Simulation summary

We ran DFT-r2SCAN on MgNi9Al2 [P4/mmm] and found that its volume of the conventional unit cell (Z = 1) is 134.5 Å³. We ran r2SCAN+SOC on orthorhombic In$_3$Hf [Fmmm] and found that its conventional cell volume is 352.2 Å³ and its number of atoms in the cell is 16. We ran DFT-r2SCAN on K2PaOs3O12 [R-3m] and found that its unit cell volume (hexagonal axes) is 834.8 Å³ and its number of formula units Z is 3. We ran EAM (force field) on TiMo5 [C2/m] and found that its volume of the conventional unit cell (12 atoms) is 190.9 Å³. When Ge3C [P-4m2] is calculated with GFN1-xTB (tight binding), the conventional cell volume is 73.11 Å³ and the number of formula units Z is 1. We ran vdW-DF2 on tetragonal NbO$_2$ [I4$_1$/amd] and found that its unit cell volume (12 atoms) is 153.1 Å³ and its volume per atom is 12.76 Å³. We ran DFT-PBEsol on monoclinic Gd$_6$As$_2$P$_3$Te [C2/m] and found that its cell volume (24 atoms) is 580.2 Å³. We ran SevenNet-l3i5 (machine-learned potential) on monoclinic Al$_5$Cu$_2$NiRh$_2$ [Cm] and found that its unit-cell volume is 288.5 Å³, its number of atoms in the cell is 20 and its volume per atom is 14.43 Å³. We ran r2SCAN+rVV10 on orthorhombic Al$_3$Cu$_2$NiScY$_2$ [Amm2] and found that its unit cell volume (Z = 2) is 320.8 Å³. We ran rev-vdW-DF2 on WPI [P-6m2] and found that its unit cell volume (6 atoms) is 122.1 Å³ and its volume per atom is 20.36 Å³. We ran DFT-PBEsol on cubic ScLa$_3$C [Pm-3m] and found that its volume of the conventional unit cell is 140.1 Å³ and its number of formula units Z is 1. When orthorhombic MoTa$_3$Nb$_{12}$ [Amm2] is calculated with DFT-r2SCAN, the cell volume V (Z = 2) is 570.6 Å³. When monoclinic HoSO5H [P21/c, #14] is calculated with DFT-r2SCAN, the conventional cell volume (64 atoms) is 695.7 Å³. We ran r2SCAN+rVV10 on rhombohedral Na$_3$K$_5$I$_8$ [R-3m] and found that its unit-cell volume (hexagonal axes, 48 atoms) is 1874 Å³ and its volume per atom is 39.05 Å³. We ran DFT-PBEsol on Ta2Ti3NbMo10 [Amm2] and found that its conventional cell volume is 501.3 Å³, its number of formula units Z is 2 and its volume per atom is 15.67 Å³. We ran r2SCAN+rVV10 on monoclinic MnKSbF$_6$ [C2/m] and found that its unit cell volume (36 atoms) is 640.1 Å³ and its volume per atom is 17.78 Å³. We ran DFT-r2SCAN on monoclinic Zn$_2$CaN$_2$ [P2/m] and found that its conventional cell volume (Z = 1) is 67.49 Å³. When BaScSiF [P4/nmm] is calculated with MACE-MPA-0 (machine-learned potential), the cell volume is 202.6 Å³ and the number of atoms in the cell is 8. When orthorhombic VGaO$_4$ [Pnc2] is calculated with DFT-r2SCAN, the cell volume is 117.1 Å³ and the number of formula units Z is 2. When orthorhombic Al$_4$NiPtCu$_2$ [Fmm2] is calculated with DFT-PBEsol, the cell volume V is 827.6 Å³ and the number of formula units Z is 8. When LaPO4 [P21/c] is calculated with SCAN, the unit-cell volume is 306.5 Å³ and the number of atoms in the cell is 24. When rhombohedral SnK$_2$Cl$_6$ [R-3] is calculated with r2SCAN+rVV10, the unit cell volume (hexagonal axes, Z = 3) is 726.6 Å³. When zincblende CdTe [F-43m] is calculated with AM05, the volume of the unit cell is 277.3 Å³, the number of formula units Z is 4 and the volume per atom is 34.66 Å³. When C12H24N2Se2 [P-1] is calculated with SevenNet-l3i5+D3(BJ) (machine-learned potential), the volume of the unit cell (40 atoms) is 349.5 Å³.